First-principles data

Q: What does DFT-HSE06 give for monoclinic Na2AgF6 (P21/c)?
A: The largest sphere-integrated Ag moment magnitude is 0.38 μ_B and the largest sphere-integrated F moment magnitude is 0.23 μ_B.